DFT results

formula  space group  case  theory  remark  result  measured
Rb2HfF6 (rubidium hafnium fluoride)  P-3m1, #164  -  r2SCAN shifted to the HSE06 gap  -  direct optical absorption onset E_onset at 1 μm⁻¹ 9.75 eV; theoretical optical absorption onset relative to Eg 0.22 eV; direct optical absorption onset E_onset at 10 μm⁻¹ 9.94 eV; coefficient of direct absorption for 589 nm light 0.00 per μm; ideal solar cell efficiency for a 0.5 μm thick absorber with direct absorption only 0.0 %  -
Y3Mg3PdCuZn  P-6, #174  -  r²SCAN  -  ε2^inter(0.5 eV) 89; ε2^inter(0.75 eV) 49; ε2^inter(1 eV) 30; ε2^inter(1.25 eV) 24; ε2^inter(1.5 eV) 22; ε2^inter(2 eV) 18  -
orthorhombic Sb2Se3  Pnma, #62  -  GGA-PBE  -  εs 64.7  static permittivity 110 (at 10 GHz, approximate)
MoRu2Ni intermetallic  P4/mmm, #123  -  MACE-MPA-0 (machine-learned potential)  -  compression modulus 288 GPa  -
C18F16  P-1, #2  -  r2SCAN+rVV10  -  distance between nearest carbon atoms 1.26 angstrom; shortest C–F distance 1.32 angstrom  -
Y3Si5 on Cd2SeTe(001)  -  -  r²SCAN  -  interfacial energy -0.34 J/m^2  -
PbSnS3  Pnma  at 600 K  r2SCAN+rVV10  -  ω at 50% κph accumulation 32 cm-1; ω at 90% κph accumulation 131 cm-1  -
Nb3W intermetallic  Fm-3m, #225  -  HSE  -  formation energy from the elements -0.02 eV atom⁻¹  -
Ti2TaMn intermetallic  P4/mmm, #123  -  HSE03  -  average DOS within approximately ±0.4 eV of the Fermi level 0.659 states/eV per atom  -
PdPtSi (palladium platinum silicide)  P4/nmm, #129  -  HSE  -  formation energy from the elements -0.82 eV atom⁻¹  -
Rb2CaThSe4 (rubidium calcium thorium selenide)  P2/m, #10  -  r2SCAN+rVV10 shifted to the HSE06 gap  -  principal refractive index at 589 nm (axis inclined 34° to c) 2.25; refractive index nb at 589 nm 2.37; RI at 589 nm (vibration direction 17° from a) 2.38  -
Y2C (yttrium carbide)  P-3m1, #164  -  r2SCAN+rVV10  -  layer exfoliation energy 113.7 meV/Å²; E_exfol/atom 429 meV/atom; exfoliation energy from a more stable stacking 119.1 meV/Å²; Fermi-level DOS of the isolated layer 1.01 per eV per atom; single-layer work function Φ 3.67 eV  -
SnIr2Se5 (tin iridium selenide)  P2/m, #10  -  r2SCAN+rVV10  -  mean Bader atomic volume of tin 20.1 Å³; mean Bader atomic volume of iridium 18.0 Å³; mean Bader atomic volume of selenium 24.4 Å³  -
Li4Ga3Si3O12Br  P-43n, #218  -  r²SCAN  signs depend on the cell's orientation  linear electrooptic coefficient r41 (ionic term) -0.24 pm/V  -
Na2AmSe3  C2/m  -  r2SCAN+rVV10  -  formation energy from the elements -1.42 eV atom⁻¹  -
AgTeF6  Fm-3m  -  r²SCAN  -  a-axis length 8.599 angstrom; density 3.650 g/cm^3; nearest-neighbor distance averaged over all atoms 2.028 angstrom; minimum nearest-neighbour distance 1.988 angstrom  -
Co4As4Te3Se  R3, #146  -  MACE-MPA-0 (machine-learned potential)  -  wavenumber of the lowest-lying optical phonon at the Brillouin zone centre (negative if imaginary) 97.37 cm-1  -
TlBiSnTe3  P21/m  -  r2SCAN+rVV10  -  shortest Sn–Te distance 2.95 angstrom; shortest Bi–Te distance 3.07 angstrom; shortest Tl–Te distance 3.36 angstrom  -
Mn5Co6Ge (manganese cobalt germanide)  Immm, #71  -  r²SCAN  -  main component Vzz of the EFG tensor at Ge -0.67 ×10²¹ V/m²; EFG asymmetry (Ge) 0.11; size of the Ge NMR quadrupolar coupling CQ 3.18 MHz; highest Ge NQR frequency 0.529 MHz  -
Sc3PdGa2 intermetallic  P4/mmm, #123  (101) surface, 6.3 Å film  HSE  -  average DOS within approximately ±0.2 eV of the Fermi level 0.577 states/eV per atom  -
CaS3O10  P21/c  (001) surface, ending in O (out of 3 O) over O, S, O, 2 O (out of 3 O), SO, O, O, CaO2, 2 S, CaO2, O, O, SO, 3 O, O, S, O, O, S, O, 3 O, SO and 2 O, from the bulk band edges  r²SCAN  -  surface EA 3.22 eV  -
Sb4SiTe7  P-3m1, #164  -  r2SCAN+rVV10  -  formation energy from the elements -0.07 eV atom⁻¹  -
Y6MgZn intermetallic  I4/mmm, #139  -  r²SCAN  -  mean Bader atomic volume of yttrium 27.5 Å³; mean Bader atomic volume of magnesium 28.0 Å³; mean Bader atomic volume of zinc 34.5 Å³  -
BaAcMnS4 (barium actinium manganese sulfide)  Cmcm, #63  -  r²SCAN  -  average volume per atom 24.4 Å³ per atom  -
SrCa2Pt9  R-3m  -  r²SCAN  -  C11 254 GPa; C12 114 GPa; C13 107 GPa; C33 289 GPa; C44 59.1 GPa; C14 16.2 GPa  -
ScTi2Ru intermetallic  Immm, #71  -  r²SCAN  -  C44 63.0 GPa; C55 80.3 GPa; C66 55.1 GPa  -
C5H11N  P2_1/c, #14  -  r2SCAN+rVV10  -  theoretical lowest direct bandgap 4.75 eV  -
BaGeTeO6  P-31c, #163  at 300 K  r²SCAN  -  median velocity of phonons carrying heat along the worst-conducting direction 2.1 km/s; median relaxation time of heat-carrying phonons along the lowest-κ direction 16 ps  -
HfV3C2N2  Pmmm, #47  -  r²SCAN  -  density 8.149 g/cm^3; nearest-neighbor distance averaged over all atoms 2.062 angstrom; a-axis length 3.074 angstrom; cell length b 4.213 angstrom; length of lattice vector c 6.030 angstrom; mean V-site bond distance (CN = 6) 2.127 angstrom  -
NiPdGa2 intermetallic  P2_1, #4  -  r²SCAN  -  real part of the dielectric constant at a wavelength of 633 nm -0.38; dielectric loss factor ε″ at 633 nm wavelength 28  -
Mg2AuZn intermetallic  P2_1/m, #11  -  r²SCAN  -  bare intraband plasma frequency ħω_p 6.71 eV; smallest principal Drude plasma energy ħω_p 5.97 eV; lowest volume plasmon energy Ep 9.95 eV; quasi-static Q_LSPR (−ε1/ε2) at 633 nm 0.89; solar-weighted absorptance of an optically thick sample 23 %; light transmittance τv of a 10 nm layer 22 %  -
In6SnTe10  C2  119Sn Mössbauer spectrum  r2SCAN+rVV10  -  tin isomer shift referenced to SnO2 or CaSnO3 3.65 mm/s; Sn Mössbauer ΔEQ -0.25 mm/s; main component Vzz of the EFG tensor at Sn 2.89 ×10²¹ V/m²; EFG asymmetry (Sn) 0.53  -